## Y4AsTe2Se(111) slab (P2/m), top layer 2 Y, then AsTe2Se
r²SCAN+rVV10 results
WF: 3.0 eV

## TiPt2Ga(10-10) slab (P6_3/mmc), thickness t = 7.3 Å
TASK results
WF: 4.0 eV

## Sc4PSe2S(10-1) slab (P2/m), top layer Sc2PSe, then Sc
DFT-r2SCAN results
WF: 3.3 eV

## Mg2Ir6B(100) slab (Fm-3m)
DFT-r2SCAN results
WF: 4.0 eV

## Ni3VTe2Se2(310) slab (Cmm2), top layer Se (out of TeSe), then Ni, Te (out of TeSe), NiV (out of Ni2V) and TeSe
DFT-r2SCAN results
WF: 5.0 eV

## Y5Zr3Ni16As12(21-30) slab (P-62m), top layer Y, then Zr
DFT-r2SCAN results
WF: 3.5 eV

## Co5AlSi2(01-15) slab (R-3m)
DFT-r2SCAN results
WF: 4.4 eV

## LaMgGe(100) slab (P4/nmm), top layer a half layer of LaMgGe, then LaMgGe
DFT-r2SCAN results
WF: 2.8 eV